First-principles data

When Li3MgNiO2F3 [P4/nmm] is calculated with harmonic phonons (r2SCAN, with PBEsol+U's Born charges), the first phonon band gap edge ratio from r2SCAN (upper/lower, 1 when there is no gap) is 1, the zero-point energy (r2SCAN) is 62.7 meV atom⁻¹, the entropy of lattice vibrations at 298 K at the r2SCAN level is 175 J/(mol K), the constant-volume heat capacity at 298 K (r2SCAN, harmonic approximation) is 198 J/(mol K) and the r2SCAN harmonic volumetric specific heat at 298 K is 3.84 MJ/(m³·K).